{"compound": "monoclinic SiBrCl₂", "space_group": "C2/m", "method": "rev-vdW-DF2", "formation energy per atom [eV per atom]": -1.1}
{"compound": "SnAs2O6F2", "space_group": "P-3m1", "method": "GAM", "remark": "doubtful: it includes the strain energy of another functional's geometry", "formation energy per atom [eV per atom]": -1.4}
{"compound": "monoclinic IrCuBr₆", "space_group": "C2/m", "method": "rev-vdW-DF2", "formation energy per atom [eV per atom]": -0.5}
{"compound": "tetragonal RuCaAsF", "space_group": "P4/nmm", "method": "AM05", "remark": "doubtful: it includes the strain energy of another functional's geometry", "formation energy per atom [eV per atom]": -1.9}
{"compound": "trigonal VAlLiF₆", "space_group": "P3̄1c", "method": "r2SCAN+U", "formation energy per atom [eV per atom]": -3.4}
{"compound": "NbFe2Pt", "space_group": "P4/mmm", "method": "r²SCAN", "formation energy per atom [eV per atom]": -0.2}
{"compound": "orthorhombic InPt₂Y₂", "space_group": "Immm", "method": "PET-OMat-S (machine-learned potential)", "formation energy per atom [eV per atom]": -1.0}
{"compound": "tetragonal Al₂Ru₂TaGe", "space_group": "I4/mmm", "method": "WC", "remark": "doubtful: it includes the strain energy of another functional's geometry", "formation energy per atom [eV per atom]": -0.4}